## TiTe₅ (space group Cmcm)
r²SCAN+rVV10 results
compression modulus: 26 GPa